Simulation summary

Hf20VAg3Sn12 in P-31m, no. 162 | PBEsol | unit cell volume (Z = 1): 735.5 Å³
tetragonal BaTiO3 | PET-MAD-S 1.6 (machine-learned potential) | unit cell volume: 64.73 Å³ | number of atoms in the cell: 5
BeCu2GeS4 in C2, no. 5 | PBEsol (remark: doubtful: it relaxed to a cell whose proportions differ from the given one's by over 8%) | unit cell volume (16 atoms): 269.0 Å³
Nb2AgCu3 in P3m1, no. 156 | optB86b-vdW | unit cell volume: 90.33 Å³ | number of formula units Z: 1
Ga2Al4As5P in P3m1 | LDA | unit cell volume (12 atoms): 262.3 Å³ | volume per atom: 21.86 Å³
InAsAl2P4 in P3m1, no. 156 | GFN1-xTB (tight binding) | unit cell volume (Z = 1): 179.0 Å³ | volume per atom: 22.37 Å³
GaAl3N4 in Pmn21 | PBEsol | unit cell volume: 171.0 Å³ | number of formula units Z: 2 | volume per atom: 10.69 Å³
Pb3Ti2SnO9 in Cm, no. 8 | PBE | unit cell volume: 438.8 Å³ | number of atoms in the cell: 30
Mn3VAl2B4 in Cm, no. 8 | r²SCAN | unit cell volume: 183.0 Å³ | number of formula units Z: 2 | volume per atom: 9.152 Å³
Ba3AlO in Pm-3m, no. 221 | PBEsol+D3 | unit cell volume (Z = 1): 155.8 Å³
Ti3GaB in Pm-3m, no. 221 | r²SCAN | unit cell volume: 75.86 Å³ | number of atoms in the cell: 5 | volume per atom: 15.17 Å³
AgRbBi2S4 in C2 | r²SCAN | unit cell volume (Z = 2): 488.1 Å³ | volume per atom: 30.51 Å³
Rb2LiCaCl5 in Cmc2_1, no. 36 | r²SCAN+rVV10 | unit cell volume: 1004 Å³ | number of atoms in the cell: 36 | volume per atom: 27.89 Å³
MgSn4Se5 in C2/m, no. 12 | HSE06 | unit cell volume: 523.5 Å³ | number of atoms in the cell: 20
MgCu2SiSe3Te in Cm, no. 8 | HSE06 | unit cell volume: 377.6 Å³ | number of formula units Z: 2
MoP2 in P2_1, no. 4 | r²SCAN | unit cell volume: 88.51 Å³ | number of atoms in the cell: 6